r2SCAN gives Zr2Nb2VN5 (No. 156) a formation energy per atom of -1.33 eV atom⁻¹.
r2SCAN+U predicts that Ni7O10 (No. 10) has a formation energy per atom of -0.98 eV atom⁻¹.